Calculated properties

- Sc3SbO7 (space group Cmcm): r2SCAN volume of the unit cell 503.4 Å³, number of atoms in the cell 44
- NaLiCaMgBr6 (space group R3, #146): HSE06 cell volume V (hexagonal axes) 837.6 Å³, number of formula units Z 3